Crystal  Symmetry  System  Method  Remark  Result
Al4SiO8  C2/m, #12  Co incorporated on the Al sublattice (Co_Al), site 4i at 0.24 0 0.64  r2SCAN with HSE06 band edges  -  luminescence band width at room temperature for capture of an electron by the defect with charge +1 0.65 eV
ScAl7N8  Cm, #8  N vacancy defect (Vac_N), site 2a at 0.76 0 0.65  DFT-HSE06  further charges may be stable  emission bandwidth at room temperature for hole capture by a center of charge 0 0.56 eV
tungsten oxide tetrafluoride  I4, #79  vanadium incorporated on the W sublattice  r2SCAN+rVV10 with HSE06 band edges  -  luminescence band width at room temperature for capture of an electron by the defect with charge 0 0.85 eV
Lu2WO6  P2_12_12_1, #19  N incorporated on the O sublattice (N_O), site 4a at 0.18 0.64 0.82  r2SCAN with HSE06 band edges  further charges may be stable  luminescence band width at room temperature for capture of an electron by the defect with charge 0 0.76 eV
hafnon (hafnium orthosilicate)  -  Al interstitial (Al_i)  DD-RSH-CAM  -  emission bandwidth at room temperature for hole capture by a center of charge 0 0.70 eV
SrSc2(SeO3)4  P-1, #2  O vacancy defect (Vac_O), site 2i at 0.15 0.65 0.9  r2SCAN with HSE06 band edges  further charges may be stable  luminescence band width at room temperature for capture of an electron by the defect with charge +1 0.68 eV
reidite (zirconium orthosilicate)  I4_1/a, #88  P incorporated on the Si sublattice (P_Si)  r2SCAN with HSE06 band edges  further charges may be stable  emission bandwidth at room temperature for hole capture by a center of charge 0 0.65 eV
magnesite (magnesium carbonate)  -  S incorporated on the O sublattice (S_O)  r2SCAN with HSE06 band edges  further charges may be stable  luminescence band width at room temperature for capture of an electron by the defect with charge +1 0.79 eV
BaAu2O4  I4_1/a, #88  Au-on-Ba antisite (Au_Ba)  r2SCAN with HSE06 band edges  further charges may be stable  emission bandwidth at room temperature for hole capture by a center of charge -1 0.30 eV
AgBiSCl2  Cmcm  interstitial H  r2SCAN with HSE06 band edges  -  emission bandwidth at room temperature for hole capture by a center of charge 0 0.50 eV
Bi6Ti3TeO18  P1, #1  N incorporated on the O sublattice (N_O), site 1a at 0.39 0.36 0.41  r2SCAN with HSE06 band edges  -  luminescence band width at room temperature for capture of an electron by the defect with charge 0 0.65 eV
K2TiO3  Cmcm  interstitial K  r2SCAN with HSE06 band edges  further charges may be stable  emission bandwidth at room temperature for hole capture by a center of charge 0 0.68 eV
Sr2RhTaO6  I4/m, #87  H interstitial (H_i)  r2SCAN with HSE06 band edges  -  emission bandwidth at room temperature for hole capture by a center of charge 0 0.62 eV
TiSn3O8  Immm, #71  Al incorporated on the Sn sublattice (Al_Sn), site 2b at 0 0.5 0.5  r2SCAN with HSE06 band edges  -  luminescence band width at room temperature for capture of an electron by the defect with charge 0 0.66 eV
monoclinic Ba2BiSbO6  -  Co incorporated on the Sb sublattice (Co_Sb)  r2SCAN with HSE06 band edges  further charges may be stable  luminescence band width at room temperature for capture of an electron by the defect with charge -1 0.43 eV
Bi6SeO12  R-3, #148  N incorporated on the O sublattice (N_O), site 18f at 0.04 0.16 0.89  r2SCAN with HSE06 band edges  -  emission bandwidth at room temperature for hole capture by a center of charge -1 0.60 eV
X1-lanthanum oxyorthosilicate  -  La interstitial (La_i)  r2SCAN with HSE06 band edges  -  emission bandwidth at room temperature for hole capture by a center of charge +2 0.55 eV
Ga7BN8  Cm, #8  B vacancy defect (Vac_B)  r2SCAN with HSE06 band edges  -  luminescence band width at room temperature for capture of an electron by the defect with charge -2 0.49 eV
CaAcAgTe3  P2_1/m, #11  Ac vacancy defect (Vac_Ac)  r2SCAN+rVV10 with HSE06 band edges  further charges may be stable  emission bandwidth at room temperature for hole capture by a center of charge 0 0.33 eV
2H-barium nickelate  P6_3/mmc, #194  O vacancy defect (Vac_O)  r2SCAN with HSE06 band edges  -  emission bandwidth at room temperature for hole capture by a center of charge 0 0.48 eV
BaBe2Si2O7  Pmn2_1, #31  Al incorporated on the Be sublattice (Al_Be)  r2SCAN with HSE06 band edges  -  emission bandwidth at room temperature for hole capture by a center of charge -1 1.11 eV
CdAlSbTe  R3m, #160  Cr incorporated on the Al sublattice (Cr_Al)  r2SCAN+rVV10 with HSE06 band edges  -  luminescence band width at room temperature for capture of an electron by the defect with charge 0 0.21 eV
Al7BN8  Cm, #8  Zr incorporated on the Al sublattice (Zr_Al), site 4b at 0.34 0.24 0.17  DFT-HSE06  further charges may be stable  emission bandwidth at room temperature for hole capture by a center of charge 0 0.70 eV
Ba2Zr7O16  R-3  Ba vacancy  r2SCAN with HSE06 band edges  -  luminescence band width at room temperature for capture of an electron by the defect with charge +1 0.83 eV
MgCoBO4  Pnma, #62  O vacancy defect (Vac_O), site 4c at 0.05 0.25 0.74  r2SCAN with HSE06 band edges  -  emission bandwidth at room temperature for hole capture by a center of charge 0 0.54 eV
zirconium tungstate  P2_13, #198  Cl incorporated on the O sublattice (Cl_O), site 4a at 0.48 0.48 0.48  r2SCAN with HSE06 band edges  further charges may be stable  emission bandwidth at room temperature for hole capture by a center of charge 0 0.68 eV
K2NiF4-type C2S  I4/mmm, #139  Fe incorporated on the Ca sublattice (Fe_Ca)  r2SCAN with HSE06 band edges  -  luminescence band width at room temperature for capture of an electron by the defect with charge +1 0.71 eV
CdZn4Se5  I-4m2, #119  Zn interstitial (Zn_i)  r2SCAN with HSE06 band edges  further charges may be stable  emission bandwidth at room temperature for hole capture by a center of charge 0 0.36 eV
MgTa2Ir3Sb3  Cc, #9  C incorporated on the Sb sublattice (C_Sb), site 4a at 0.25 0.25 0.26  r2SCAN with HSE06 band edges  -  luminescence band width at room temperature for capture of an electron by the defect with charge 0 0.19 eV
RbNdMo2O8  Pbcn, #60  Nd vacancy defect (Vac_Nd)  r2SCAN with HSE06 band edges  further charges may be stable  luminescence band width at room temperature for capture of an electron by the defect with charge -2 0.80 eV
xenotime yttrium orthophosphate  -  Zr incorporated on the Y sublattice (Zr_Y)  r2SCAN with HSE06 band edges  -  emission bandwidth at room temperature for hole capture by a center of charge 0 0.71 eV
Rb2In2(Te4O10)(TeO3)2  P-1, #2  H interstitial (H_i)  r2SCAN with HSE06 band edges  -  emission bandwidth at room temperature for hole capture by a center of charge 0 0.73 eV